DFT results

Compound & Space group & Method & Free-carrier plasma energy without interband screening [eV] & Lowest of the three principal unscreened plasma energies [eV] & First (lowest) plasmon energy [eV] & Plasmonic figure of merit −ε′/ε″ at 633 nm & Solar absorptance of an opaque sample [%] & Luminous transmittance of a 10 nm thick film [%] \\
\hline
La-Pt-Au compound La2Pt3Au4 & Fmmm & DFT (r2SCAN) & 3.06 & 2.99 & 11.06 & 0.15 & 42 & 22 \\